Computed values

| Crystal | Symmetry | Theory | Result |
|---|---|---|---|
| AcNi5 | P6/mmm | DFT (r2SCAN) | unit cell volume (Z = 1) 87.36 Å³ |
| Bi₂NpO₆Cl | P3̄m1, no. 164 | r2SCAN+rVV10 | volume of the unit cell 230.8 Å³; number of formula units Z 1 |
| Pt₃Zn₂O₈ | C2/m, no. 12 | DFT-PBEsol | unit cell volume (26 atoms) 298.9 Å³ |
| BaTe₂ | I4/mcm, no. 140 | PET-OMAD-S (machine-learned potential) | volume of the unit cell 447.6 Å³; number of atoms in the cell 12 |
| Cr₂IrB₂ | Pnnm, no. 58 | DFT (r2SCAN) | volume of the unit cell 198.2 Å³; number of atoms in the cell 20 |
| Li₃Ge | P6̄m2, no. 187 | DFT-PBE | volume of the conventional unit cell 309.2 Å³; number of atoms in the cell 20; volume per atom 15.46 Å³ |
| BaIn₂Te₄ | I422, no. 97 | r2SCAN+rVV10 | unit cell volume 523.0 Å³; number of formula units Z 2 |
| La2NiSn4 | Amm2 | DFT (r2SCAN) | cell volume (Z = 2) 369.3 Å³ |
| PtNiCu₂ | Pmm2, no. 25 | DFT (r2SCAN) | unit cell volume 49.38 Å³; number of formula units Z 1 |
| PtAu₂In₄Al₂ | P3̄m1, no. 164 | DFT (r2SCAN) | volume of the conventional unit cell (Z = 1) 192.2 Å³ |
| URhIn | P-62m | DFT-PBEsol | volume of the unit cell 180.4 Å³; number of atoms in the cell 9 |
| SbS₂ | C2/m, no. 12 | r2SCAN+rVV10 | unit cell volume (12 atoms) 279.4 Å³; volume per atom 23.28 Å³ |
| A15 Nb₃Ga | - | PET-OMat-S (machine-learned potential) | volume of the conventional unit cell 140.0 Å³; number of formula units Z 2 |
| Nb₄V₁₂SiB₉ | P4/mcc, no. 124 | DFT (r2SCAN) | conventional cell volume 577.2 Å³; number of formula units Z 2; volume per atom 11.10 Å³ |
| NaCaPuCl₆ | P3̄1c, no. 163 | r2SCAN+rVV10 | cell volume V (18 atoms) 501.7 Å³ |
| Ga4AsSb3 | Pmm2 | r2SCAN50 | unit cell volume (8 atoms) 210.8 Å³ |
| NaCd₂AlS₄ | I4̄2m, no. 121 | MACE-MPA-0 (machine-learned potential) | unit-cell volume (Z = 2) 395.6 Å³ |
| BiTiO3 | Pm-3m | MACE-MPA-0 (machine-learned potential) | unit cell volume 62.30 Å³; number of formula units Z 1 |
| CaCd₂Ag₂ | I4/mmm, no. 139 | PET-OMat-S (machine-learned potential) | cell volume (10 atoms) 240.8 Å³; volume per atom 24.08 Å³ |
| AuAgSn₂ | P2₁/m, no. 11 | PET-MAD-S 1.6 (machine-learned potential) | unit cell volume 176.6 Å³; number of formula units Z 2 |
| perovskite GdCrO₃ | - | BEEF-vdW | volume of the conventional unit cell 230.8 Å³; number of formula units Z 4 |
| PbZnSe₂ | P3m1, no. 156 | PET-OMat-S (machine-learned potential) | unit cell volume 124.0 Å³; number of formula units Z 1 |
| zincblende MgS | - | DFT-PBE | conventional cell volume 184.5 Å³; number of formula units Z 4; volume per atom 23.06 Å³ |
| TaN | P6₃/mmc, no. 194 | DFT-PBEsol | unit cell volume (4 atoms) 42.50 Å³ |